First-principles data

| compound | space group | method | average distance from the P site to its 6 nearest neighbors [Å] |
|---|---|---|---|
| BaPO3 | C2/m | r2SCAN | 2.046 |